Calculated properties

When Ca2YPtO6 in P2_1/c, No. 14 is calculated with r2SCAN meta-GGA, the formation enthalpy is -2.5 eV/atom.
We ran r2SCAN meta-GGA on Sr2NiScPO3 in P4/nmm, No. 129 and found that its shear modulus is 55.6 GPa, its Young's modulus is 141 GPa, its Poisson's ratio ν is 0.27, its mass per unit volume is 4.79 g/cm³, its modulus of hydrostatic compression is 101 GPa and its elastic anisotropy index Aᵁ is 0.13.